We ran r2SCAN and r2SCAN+rVV10 on Na8SnSb4 (space group Fd-3m) and found that its highest polar longitudinal frequency is 204 cm-1.
When MnNb2Se6 (space group C2/m) is calculated with PBEsol+DMFT (remark: not the ground state), the calculated band gap is 0.00 eV.
When Mn2Rh2S5 (space group P3m1) is calculated with r2SCAN+rVV10, the largest atomic moment is 4.21 μB, the magnetisation is 0.00 T and the lead of parallel spins over the best other order is -112 meV per magnetic atom.
We ran HSE06 on ordered LiIn0.5Ga0.5Se2 (space group I-4) (using the Li2InGaS4 cell parameters) and found that its lowest optical phonon at the zone centre (negative if imaginary) is 55.81 cm⁻¹.